{"compound": "Mo3Fe2CoB3", "space_group": "#38", "method": "PBEsol", "unit cell volume (18 atoms) [Å³]": 182.4}
{"compound": "purple plague (AuAl2)", "space_group": "Fm-3m", "method": "HSE06", "unit cell volume (12 atoms) [Å³]": 218.0, "volume per atom [Å³]": 18.17}
{"compound": "Cu21Mn3Si3O12(PO4)5", "space_group": "#1", "method": "r2SCAN", "unit cell volume [Å³]": 736.0, "number of formula units Z": 1, "volume per atom [Å³]": 11.50}
{"compound": "Li4Zn4As3P", "space_group": "P-43m", "method": "r2SCAN", "unit cell volume [Å³]": 200.7, "number of formula units Z": 1}
{"compound": "NaY2TeBr5", "space_group": "#6", "method": "rev-vdW-DF2", "unit cell volume [Å³]": 253.3, "number of formula units Z": 1, "volume per atom [Å³]": 28.14}
{"compound": "NiTa2O6", "space_group": "Cmmm", "method": "PBEsol", "remark": "not the ground state", "unit cell volume (36 atoms) [Å³]": 403.4, "volume per atom [Å³]": 11.21}
{"compound": "Li14MnFeO9", "space_group": "#1", "method": "PBE+U", "unit cell volume (Z = 1) [Å³]": 240.0, "volume per atom [Å³]": 9.600}
{"compound": "AgSbSe2F6", "space_group": "#15", "method": "r2SCAN", "unit cell volume (Z = 12) [Å³]": 2189}